DFT-r2SCAN run on Al1 La2 Ni8 Rh1 in Cmmm, orthorhombic finished: lattice parameter a = 4.994 angstrom, b-axis lattice constant = 8.762 angstrom, unit-cell parameter c = 8.029 angstrom
DFT-r2SCAN run on Cu2HgGeSe2S2 in C2 finished: mean atomic volume = 21.5 Å³ per atom
r²SCAN+rVV10 run on Cl6 Ir1 Sc1 in C2, monoclinic finished: in-plane m_e* = 5.5 m₀, electron DOS effective mass = 12 m₀, effective conduction band density of states (300 K) = 9.9e+20 per cm³, CB1–CB2 separation = 0.05 eV, effective mass (holes) = 3.0 m₀, in-plane hole effective mass = 3.4 m₀
DFT-r2SCAN run on (011) Mn3 Se4 surface in P-1, triclinic, outermost layer Se, subsurface Mn finished: local moment on the manganese atoms nearest the surface = 3.94 μB
DFT-r2SCAN run on Ba3 La4 O9 in R3, rhombohedral finished: depth of the in-gap state of the self-trapped hole = 1.70 eV, STH level depth on oxygen = 1.70 eV
r²SCAN+rVV10 run on CdIn2Se4 in I-42m, at 300 K finished: phonon frequency at 50% of cumulative κ_lat (grain size 100 nm) = 41 cm⁻¹, phonon frequency at 90% of cumulative κ_lat (grain size 100 nm) = 71 cm⁻¹
DFT-r2SCAN run on (001) Pr1 Sn2 surface in Cmmm, orthorhombic, outermost layer a half-occupied layer of Pr2Sn, subsurface 3 Sn finished: workfunction = 2.95 eV
r²SCAN+rVV10 run on amorphous In20Ge19Te61 (remark: a learned potential made the glass) finished: dens. = 5.625 g/cm³, Young's modulus = 25.848 GPa, average coordination number = 3.053, average bond distance = 2.803 angstrom, formation energy relative to the pure elements = -0.132 eV/atom
r²SCAN+U run on double perovskite Ca2CoWO6, 600 K finished: median phonon MFP for thermal transport = 11 nm, thermal-conductivity-weighted median phonon group velocity = 3.1 km s⁻¹, κ-weighted median phonon relaxation time = 3.2 ps
r²SCAN + SOC run on LiTlCeBr6 in P-31c finished: magnitude of the valence-band spin splitting = 0.00 meV, spin-splitting coefficient α_VB = 0.00 eV Å, CB spin splitting = 0.00 meV, conduction-band spin-splitting coefficient α = 0.00 eV Å
DFT-r2SCAN run on Se2 Yb1 in P4/nmm, tetragonal finished: resistivity–mean free path product along the worst axis = 97.6 ×10⁻¹⁶ Ω m², current spin polarization = 38 %
DFT-r2SCAN run on La2Ru2Ga2C in C2/m finished: CIELAB lightness = 74, a* = 0.00, colour coordinate b* = -1, chroma in the CIE L*a*b* colour space = 1
DFT-PBEsol run on O1 P1 Y1 Zn1 in R-3m, rhombohedral, +4.5% [1-100]/[11-20] shear strain finished: lowest optical phonon frequency at Γ (imaginary shown as negative) = 83.79 cm⁻¹
PET-OMat-S (machine-learned potential) run on D019 Ni3In, +1.5% (11-20) biaxial strain finished: lowest optical phonon frequency at Γ (imaginary shown as negative) = 79.21 cm⁻¹
r²SCAN+rVV10 run on tetragonal HfO2 (101) covered by trigonal ZrTe2 (0001) finished: minimum distance across the interface d_min = 3.26 angstrom, interface dipole barrier = -0.06 eV
r²SCAN + SOC run on Fr1 Li1 S2 Zn1 in I-4m2, tetragonal finished: spin-orbit split-off energy = 0.19 eV, magnitude of the valence-band spin splitting = 2 meV, spin-splitting coefficient α_VB = 0.08 eV Å, CB spin splitting = 0.00 meV
r²SCAN+rVV10 run on Gd1 Ge1 K1 S4 in P21, monoclinic finished: electron DOS effective mass = 3.3 m₀, effective conduction band density of states (300 K) = 1.5e+20 per cm³, ΔE to next CB (same spin) = 0.07 eV, effective mass (holes) = 0.87 m₀, valence band DOS mass = 2.1 m₀, 300 K effective density of valence-band states N_V = 7.4e+19 per cm³
r²SCAN+U run on F9 O3 V4 in P1, triclinic finished: mean V Bader volume = 7.1 Å³, mean O Bader volume = 15.0 Å³, mean F Bader volume = 14.0 Å³
DFT-HSE06 run on Ac1 Lu1 Na2 Se4 in P2/m, monoclinic finished: calculated band gap = 2.92 eV
r²SCAN+rVV10 run on Br8 Ca1 Na6 in Fm-3m, cubic finished: mean Na Bader volume = 9.5 Å³, mean Ca Bader volume = 13.4 Å³, mean Br Bader volume = 42.2 Å³
DFT-r2SCAN run on Cu1 O6 Sr1 Te2 in C2/c, monoclinic finished: Sr rms displacement from equilibrium along a, ⟨u_a²⟩^(1/2), at 298 K = 0.115 angstrom, Sr rms displacement from equilibrium along b, ⟨u_b²⟩^(1/2), at 298 K = 0.116 angstrom, root-mean-square displacement of strontium along the c axis at 298 K = 0.096 angstrom, Cu rms displacement from equilibrium along a, ⟨u_a²⟩^(1/2), at 298 K = 0.120 angstrom, Cu rms displacement from equilibrium along b, ⟨u_b²⟩^(1/2), at 298 K = 0.086 angstrom, root-mean-square displacement of copper along the c axis at 298 K = 0.099 angstrom
DFT-r2SCAN run on Au3 Ga8 Mg3 in Immm, orthorhombic finished: volume-normalized absorption cross section of a small nanosphere in water (400–700 nm) = 8.6 μm²/μm³, volume-normalized absorption cross section of a small nanosphere in water (700–1350 nm) = 2.6 μm²/μm³
DFT-PBEsol run on Ba1 Cl6 V1 in R-3, rhombohedral, magnetic ordering: 120° spiral finished: net magnetization = 0.00 Bohr magnetons per atom
anisotropic Eliashberg theory in r²SCAN run on Sc1 Tc4 Zr1 in F-43m, cubic, spin-orbit: if heavy finished: anisotropic Migdal–Eliashberg critical temperature T_c (r²SCAN, SOC-corrected where applicable) = 20.3 K
DFT-r2SCAN run on N4 O8 Zr7 in P1, triclinic finished: E_above_hull = 15 meV per atom, crystal binding energy relative to isolated atoms = 7.32 eV/atom, crystallographic density D_x = 5.87 g/cm³
DFT-r2SCAN run on Mg2 Rh1 Zn6 in P-3m1, trigonal finished: mean Bader effective charge Q_B of Mg = 1.58 e, mean Bader effective charge Q_B of Rh = -1.78 e, mean Bader effective charge Q_B of Zn = -0.23 e
r²SCAN+rVV10 run on P1 Sb1 Y3 in Pnma, orthorhombic finished: mean Bader effective charge Q_B of Y = 1.43 e, mean Bader effective charge Q_B of Sb = -2.10 e, mean Bader effective charge Q_B of P = -2.20 e
DFT-HSE06 run on Bi1 La1 Mg2 O6 in R3, rhombohedral, R3 ordering, 62% unlike pairs finished: total energy with respect to the R3 configuration with 100% unlike-atom pairs = 78.96 meV per atom
r²SCAN+U+rVV10 run on C8H8Cu3Na2O16 in P-1, triclinic finished: principal EFG component V_zz at the Na site = -0.68 ×10²¹ V/m², Na-site field-gradient asymmetry parameter = 0.53, unsigned quadrupole coupling constant (QCC) of Na = 1.72 MHz, Na NQR frequency ν_NQR (highest line) = 0.897 MHz
DFT-PBEsol run on ordered In0.2Al0.8N in R-3m, rhombohedral finished: elastic modulus C33 = 585.3 GPa, elastic modulus C44 = 157.5 GPa, isotropic Poisson ratio (VRH) = 0.204, longitudinal sound velocity v_l (polycrystalline) = 9.504 km s⁻¹, polycrystalline transverse sound velocity = 5.798 km s⁻¹, θ_D^el = 912.2 K
DFT-r2SCAN run on Na2 O6 Pu1 Sc1 in R-3, rhombohedral finished: net magnetization = 0.00 Bohr magnetons per atom
DFT-r2SCAN run on Al2 S8 Zn5 in I-4m2, tetragonal finished: bulk modulus divided by modulus of rigidity = 1.93, speed of sound (longitudinal) = 5.62 km s⁻¹, transverse sound velocity = 3.11 km s⁻¹, Debye sound velocity v_D = 3.46 km s⁻¹, θ_D = 379 K, lower limit of lattice thermal conductivity = 0.89 W m-1 K-1